DFT results

[r²SCANh] TiCu2Se3 (C2/m, monoclinic): volume of the conventional unit cell (24 atoms) = 468.2 Å³
[MACE-MPA-0 (machine-learned potential)] SnRu2MnSc2 (P-3m1, trigonal): volume of the conventional unit cell = 99.28 Å³, number of atoms in the cell = 6
[r2SCAN meta-GGA] BaLaZnRuO6 (P1): volume of the conventional unit cell = 127.9 Å³, number of formula units Z = 1
[r2SCAN meta-GGA] MnTi7Ta4Hf4 (P-43m, cubic): volume of the conventional unit cell (16 atoms) = 289.8 Å³
[BEEF-vdW] TiHf2N2 (R-3m, rhombohedral): volume of the conventional unit cell (hexagonal axes, Z = 3) = 197.3 Å³
[r²SCAN+U] Mo3Li4O8 (C2, monoclinic): volume of the conventional unit cell (Z = 2) = 324.0 Å³
[DFT (PBE)] Zn2CuSc4Ce3 (P4/mmm, tetragonal): volume of the conventional unit cell = 215.1 Å³, number of formula units Z = 1, volume per atom = 21.51 Å³
[DFT (PBEsol)] barium yttrium tantalate (P4/mmm, tetragonal): volume of the conventional unit cell (Z = 1) = 149.6 Å³, volume per atom = 14.96 Å³
[RPBE] In4Te3 (Pnnm): volume of the conventional unit cell (28 atoms) = 1023 Å³
[r²SCAN+rVV10] PtC4O2N2H10Cl2 (P-1, triclinic): volume of the conventional unit cell (21 atoms) = 217.1 Å³
[r²SCAN+D3(BJ)-ATM] Ga7NAs6 (R3, rhombohedral): volume of the conventional unit cell (hexagonal axes, 42 atoms) = 858.2 Å³
[HSEsol] PdNa2C2 (P-3m1, trigonal): volume of the conventional unit cell = 88.80 Å³, number of formula units Z = 1, volume per atom = 17.76 Å³
[r2SCAN meta-GGA] PbSn4Se5 (R-3m): volume of the conventional unit cell (hexagonal axes, Z = 3) = 830.6 Å³, volume per atom = 27.69 Å³
[DFT (PBEsol)] LiMg2AlSe4 (I-4): volume of the conventional unit cell = 390.2 Å³, number of atoms in the cell = 16, volume per atom = 24.39 Å³
[r²SCAN+rVV10] TiNi (P4/nmm): volume of the conventional unit cell = 53.26 Å³, number of atoms in the cell = 4
[DFT (PBEsol)] germanium oxide (I41/amd, tetragonal): volume of the conventional unit cell = 126.2 Å³, number of formula units Z = 4, volume per atom = 10.51 Å³